Simulation summary

r²SCAN gives Ti₄ZnAl₃ (space group P4/mmm, No. 123) a Ti-3d N(E_F) per eV per Ti atom of 0.92, a Zn-3d N(E_F) per eV per Zn atom of 0.014 and an Al-3p N(E_F) per eV per Al atom of 0.16.